Simulation summary

r²SCAN predicts that Na₃SeO₄F (#215) has a V/N of 14 Å^3/atom.